First-principles data

Q: What does r2SCAN give for orthorhombic Y$_2$Ni$_2$In (Cmmm)?
A: The wavenumber shift per unit pressure of the highest-lying mode is 3.3 cm-1/GPa, the Gruneisen parameter of the highest phonon mode is 1.28, the minimum mode Grüneisen parameter for frequencies at or above 50 cm-1 is 1.0 and the K$_0$ is 84 GPa.

Q: What does r2SCAN shifted to the HSE06 gap give for triclinic Cs$_2$U$_2$W$_2$O$_{13}$ (P$\bar{1}$)?
A: The n (λ = 589 nm, E at 5° to c) is 1.88, the refractive index at 589 nm in a direction 21° from the a axis is 1.92 and the n(589 nm) at 41° from the b axis is 1.92.

Q: What does HSE06 give for CdSe(100) [F$\bar{4}$3m]/CuI(100) [F$\bar{4}$3m], fit 2 (remark: not checked against measurements)?
A: The barrier height for holes going from CdSe to CuI is -1.28 eV and the barrier height for electrons going from CuI to CdSe is -2.44 eV.

Q: What does r2SCAN+rVV10 give for the Pt(111) [Fm$\bar{3}$m]/CdAs$_2$(110) [I4$_1$22] interface (remark: this method failed a lab check: work of separation)?
A: The W$_{sep}$ is 2.10 J/m².